GaCr3N2 [Cmcm] / DFT-r2SCAN / largest sphere-integrated spin magnetic moment: 2.27 μ_B / stabilization energy of the best altermagnetic state over the best competing magnetic state: -74 meV per magnetic atom
Ca2MgMnSe4 [P2/m] / DFT-r2SCAN / largest sphere-integrated spin magnetic moment: 4.50 μ_B
neptunium diarsenide [P4/nmm] / DFT-r2SCAN / largest sphere-integrated spin magnetic moment: 3.11 μ_B [experiment: ordered moment = 1.45 μB (single crystal, for Np, ferromagnetic phase below 18 K, moments along c, neutron diffraction)]
Cr3AlB4 [Pmmm] / DFT-r2SCAN / largest sphere-integrated spin magnetic moment: 1.53 μ_B
SrScSi [P4/nmm] / DFT-r2SCAN / largest sphere-integrated spin magnetic moment: 0.43 μ_B
Ag5O2(PO4)2 [P-1] / DFT-r2SCAN / largest sphere-integrated spin magnetic moment: 0.27 μ_B
MoCoGa [I4mm] / DFT-r2SCAN / largest sphere-integrated spin magnetic moment: 1.05 μ_B
CrPt6Cu5 [Immm] / DFT-r2SCAN / largest sphere-integrated spin magnetic moment: 2.75 μ_B
cobalt(II) carbonate [Pnma] / r2SCAN+U / largest sphere-integrated spin magnetic moment: 2.62 μ_B / average spin splitting in the highest 1 eV of occupied states: 0.027 eV / average spin splitting within 1 eV above the conduction band minimum: 0.011 eV / stabilization energy of the best altermagnetic state over the best competing magnetic state: 1.7 meV per magnetic atom
NaYMnWO6 [P21] / r2SCAN+U / largest sphere-integrated spin magnetic moment: 4.16 μ_B / stabilization energy of the best altermagnetic state over the best competing magnetic state: -2.1 meV per magnetic atom
PbCuF5 [P-1] / r2SCAN+U / largest sphere-integrated spin magnetic moment: 0.77 μ_B
Sc5CoRh2 [Pbam] / DFT-r2SCAN / largest sphere-integrated spin magnetic moment: 1.00 μ_B / stabilization energy of the best altermagnetic state over the best competing magnetic state: -6.4 meV per magnetic atom
CrZrSnO6 [P42nm] / r2SCAN+U / largest sphere-integrated spin magnetic moment: 1.76 μ_B / stabilization energy of the best altermagnetic state over the best competing magnetic state: -3.5 meV per magnetic atom
Hg2PdF6 [P42/mnm] / DFT-r2SCAN / largest sphere-integrated spin magnetic moment: 1.40 μ_B / stabilization energy of the best altermagnetic state over the best competing magnetic state: -7.6 meV per magnetic atom
D03 vanadium-gallium / DFT-r2SCAN / largest sphere-integrated spin magnetic moment: 1.84 μ_B
Cs2Na2IrO4 [C2/m] / DFT-r2SCAN / largest sphere-integrated spin magnetic moment: 1.19 μ_B
LaCrAl5 [P4/mmm] / DFT-r2SCAN / largest sphere-integrated spin magnetic moment: 2.92 μ_B
Co3MnTe4 [P-43m] / DFT-r2SCAN / largest sphere-integrated spin magnetic moment: 3.93 μ_B
Li2CoSn3O8 [R-3m] / r2SCAN+U / largest sphere-integrated spin magnetic moment: 2.62 μ_B
Cs3Ba2NpS6 [C2/m] / r2SCAN+rVV10 / largest sphere-integrated spin magnetic moment: 2.40 μ_B
Sr5Ru2N7 [P-1] / DFT-r2SCAN / largest sphere-integrated spin magnetic moment: 0.67 μ_B
CaMnOS [Pnma] / DFT-r2SCAN / largest sphere-integrated spin magnetic moment: 3.73 μ_B / stabilization energy of the best altermagnetic state over the best competing magnetic state: -57 meV per magnetic atom
perovskite CaTcO3 / DFT-r2SCAN / largest sphere-integrated spin magnetic moment: 1.53 μ_B / average spin splitting in the highest 1 eV of occupied states: 0.023 eV / average spin splitting within 1 eV above the conduction band minimum: 0.009 eV / stabilization energy of the best altermagnetic state over the best competing magnetic state: 26 meV per magnetic atom
AgZnF6 [P-31c] / DFT-r2SCAN / largest sphere-integrated spin magnetic moment: 0.39 μ_B / stabilization energy of the best altermagnetic state over the best competing magnetic state: -4.9 meV per magnetic atom